DFT results

Formula, Symmetry, Method, Fermi-level density of states [per eV per atom]
Fe-Pt-Sn compound FePt2Sn4, "R-3m, no. 166", DFT-r2SCAN, 0.41
Ba-Pt-In compound Ba2PtIn3, "Cm, no. 8", DFT-r2SCAN, 0.31
La-Mg-Rh compound La3Mg7Rh4, "C2/m, no. 12", DFT-r2SCAN, 0.46
Hf-Mo-Mn compound HfMoMn4, "F-43m, no. 216", DFT-r2SCAN, 0.64
LiGdPt4, F-43m, DFT-r2SCAN, 0.75
Sc-Pd-Zn compound Sc6PdZn5, "Cmmm, no. 65", DFT-r2SCAN, 0.67
Sr3OsO6, P-1, DFT-r2SCAN, 0.20
Mo-Ni-Ir compound MoNi2Ir, "Pnma, no. 62", DFT-r2SCAN, 0.69
Sr-Au-Sn compound SrAu4Sn, "F-43m, no. 216", DFT-r2SCAN, 0.20
Sc-Cu-Au compound Sc2Cu3Au, "P4mm, no. 99", DFT-r2SCAN, 0.34
BaSrSn6, P-6m2, DFT-r2SCAN, 0.37
Mg-Ga compound Mg3Ga, "Pm-3m, no. 221", DFT-r2SCAN, 0.37